{"formula": "zinc palladium oxide (ZnPdO3)", "sg": "R-3, No. 148", "case": "temperature: 600 K", "xc": "r²SCAN", "a-axis lattice thermal conductivity [W/(m K)]": 6.0, "b-direction phonon thermal conductivity k_ph [W/(m K)]": 6.0, "phonon thermal conductivity parallel to c [W/(m K)]": 3.6}
{"formula": "Dy2Be2GeO7", "sg": "P-421m", "case": "at 600 K", "xc": "r²SCAN", "a-axis lattice thermal conductivity [W/(m K)]": 2.8, "b-direction phonon thermal conductivity k_ph [W/(m K)]": 2.8, "phonon thermal conductivity parallel to c [W/(m K)]": 3.1}
{"formula": "cesium dysprosium zinc telluride (CsDyZnTe3)", "sg": "Cmcm, No. 63", "case": "temperature: 300 K", "xc": "r2SCAN+rVV10", "a-axis lattice thermal conductivity [W/(m K)]": 1.8, "b-direction phonon thermal conductivity k_ph [W/(m K)]": 0.47, "phonon thermal conductivity parallel to c [W/(m K)]": 1.1}
{"formula": "Y2GeO5", "sg": "C2/c, No. 15", "case": "temperature: 600 K", "xc": "r²SCAN", "a-axis lattice thermal conductivity [W/(m K)]": 2.0, "b-direction phonon thermal conductivity k_ph [W/(m K)]": 2.0, "phonon thermal conductivity parallel to c [W/(m K)]": 1.9}
{"formula": "barium strontium telluride (Ba4SrTe5)", "sg": "R-3m, No. 166", "case": "temperature: 600 K", "xc": "r2SCAN+rVV10", "a-axis lattice thermal conductivity [W/(m K)]": 2.8, "b-direction phonon thermal conductivity k_ph [W/(m K)]": 2.8, "phonon thermal conductivity parallel to c [W/(m K)]": 2.7}
{"formula": "MnAl2Se2S2", "sg": "C2", "case": "at 300 K", "xc": "r²SCAN", "κ_ph [W/(m K)]": 8.0, "κ_L (isotopically pure) [W/(m K)]": 8.2, "phonon thermal conductivity for a grain size of 100 nm [W/(m K)]": 3.9, "thermal diffusivity of the lattice [mm²/s]": 5.2, "volumetric heat capacity at constant volume [MJ/(m³ K)]": 1.56, "mode-heat-capacity-weighted average anharmonic linewidth as a percentage of frequency": 0.90}
{"formula": "ScGeMoO6", "sg": "P42nm, No. 102", "case": "temperature: 300 K", "xc": "r2SCAN+U", "κ_ph [W/(m K)]": 11, "κ_L (isotopically pure) [W/(m K)]": 11, "phonon thermal conductivity for a grain size of 100 nm [W/(m K)]": 7.4, "thermal diffusivity of the lattice [mm²/s]": 3.9, "volumetric heat capacity at constant volume [MJ/(m³ K)]": 2.81, "mode-heat-capacity-weighted average anharmonic linewidth as a percentage of frequency": 2.0}
{"formula": "magnesium manganese tin oxide (MgMn2SnO6)", "sg": "R3, No. 146", "case": "temperature: 300 K", "xc": "r2SCAN+U", "κ_ph [W/(m K)]": 8.0, "κ_L (isotopically pure) [W/(m K)]": 8.0, "phonon thermal conductivity for a grain size of 100 nm [W/(m K)]": 4.6, "thermal diffusivity of the lattice [mm²/s]": 2.7, "volumetric heat capacity at constant volume [MJ/(m³ K)]": 2.92, "mode-heat-capacity-weighted average anharmonic linewidth as a percentage of frequency": 1.5}
{"formula": "manganese hafnium telluride (Mn2HfTe4)", "sg": "C2/m, No. 12", "case": "temperature: 600 K", "xc": "r2SCAN+rVV10", "κ_ph [W/(m K)]": 0.78, "κ_L (isotopically pure) [W/(m K)]": 0.78, "phonon thermal conductivity for a grain size of 100 nm [W/(m K)]": 0.69, "thermal diffusivity of the lattice [mm²/s]": 0.51, "volumetric heat capacity at constant volume [MJ/(m³ K)]": 1.53, "mode-heat-capacity-weighted average anharmonic linewidth as a percentage of frequency": 6.6}
{"formula": "tantalum sulfide (TaS3)", "sg": "C2/m, No. 12", "case": "temperature: 300 K", "xc": "r2SCAN+rVV10", "remark": "metallic, and in good metals electrons carry most of the heat; the lattice part leaves out scattering by electrons, so may be too high", "a-axis lattice thermal conductivity [W/(m K)]": 1.3, "b-direction phonon thermal conductivity k_ph [W/(m K)]": 19, "phonon thermal conductivity parallel to c [W/(m K)]": 3.3}
{"formula": "mercury vanadium oxide (HgVO3)", "sg": "P-1, No. 2", "case": "temperature: 300 K", "xc": "r2SCAN+rVV10", "a-axis lattice thermal conductivity [W/(m K)]": 3.5, "b-direction phonon thermal conductivity k_ph [W/(m K)]": 1.3, "phonon thermal conductivity parallel to c [W/(m K)]": 1.7}
{"formula": "LaHfSbO6", "sg": "P312, No. 149", "case": "temperature: 300 K", "xc": "r²SCAN", "a-axis lattice thermal conductivity [W/(m K)]": 6.7, "b-direction phonon thermal conductivity k_ph [W/(m K)]": 6.7, "phonon thermal conductivity parallel to c [W/(m K)]": 4.7}